M-type YTaO4 / r²SCAN / average distance from Ta to its 4 nearest neighbors 1.907 angstrom